Computed values

1. Ga2Zn5S8 in I-4m2: DFT (r2SCAN) cell volume V (30 atoms) 604.4 Å³
2. Al2Ga2ScN5 in R3m: DFT (r2SCAN) unit-cell volume (hexagonal axes) 347.4 Å³, number of formula units Z 3